Computed values

Q: What does DFT-r2SCAN give for orthorhombic TaFe5 (Cmmm)?
A: The μ_0M_s is 1.67 T and the spin polarization at the Fermi level is -11 %.